DFT results

| Formula | Symmetry | Case | Method | Remark | Result |
|---|---|---|---|---|---|
| P2Te2O9 | Cc | interstitial O | r²SCAN with HSE06 band edges | - | (+1/0) donor level above the valence band 0.84 eV; (+1/0) donor level below the conduction band 4.23 eV; (0/-2) transition level above the valence band 2.73 eV; (0/-2) transition level below the conduction band 2.35 eV |
| Ag2 Hg1 S4 Sn1 | I-42m | S vacancy defect (VS) | r²SCAN+rVV10 with HSE06 band edges | further charges may be stable | (+2/0) transition level above the valence band 0.29 eV; (+2/0) transition level below the conduction band 0.67 eV |
| Cd2 Ge1 P4 Si1 | I-4 | substitutional Sm on the Cd site (SmCd), 2c (0, 0.5, 0.25) | r²SCAN with HSE06 band edges | 4f levels left out | (+1/0) donor level above the valence band 1.72 eV; (+1/0) donor level below the conduction band 0.36 eV; (0/-1) acceptor level above the valence band 1.89 eV; (0/-1) acceptor level below the conduction band 0.19 eV |
| zirconia (ZrO₂) | P4₂/nmc | substitutional S on the O site (SO) | HSE06 | further charges may be stable | (+2/0) transition level above the valence band 2.62 eV; (+2/0) transition level below the conduction band 3.09 eV |